| Formula | Space group | Functional | Result |
|---|---|---|---|
| NaPuCl6 | Fm-3m | r²SCAN+rVV10 | conventional cell volume (32 atoms) 1169 Å³ |
| Si3C2Ge | P3m1 | DFT-LDA | unit cell volume 75.77 Å³; number of formula units Z 1 |